Calculated properties

When PbHfS₃ in #62 is calculated with r2SCAN, the shear modulus is 21 GPa and the Young's modulus is 51 GPa. When Ca₂IrAu₃Ga₄ in #115 is calculated with r2SCAN, the color coordinate L* is 84, the CIELAB red-green coordinate a* is -2, the yellowness (b*) is 9 and the C*ab is 9.